Computed values

cubic Li₂O (Fm3̄m, No. 225) by diffusion Monte Carlo on cohesion (with LDA's fixed nodes, against r2SCAN) -> diffusion Monte Carlo correction to the cohesive energy 0.05 eV atom⁻¹
orthorhombic SiBr₄ (Pbcn, No. 60) by diffusion Monte Carlo on cohesion (with LDA's fixed nodes, against r2SCAN) -> diffusion Monte Carlo correction to the cohesive energy 0.10 eV atom⁻¹
Sr2BN2F (Pnma) by diffusion Monte Carlo on cohesion (with LDA's fixed nodes, against r2SCAN) -> diffusion Monte Carlo correction to the cohesive energy -0.08 eV atom⁻¹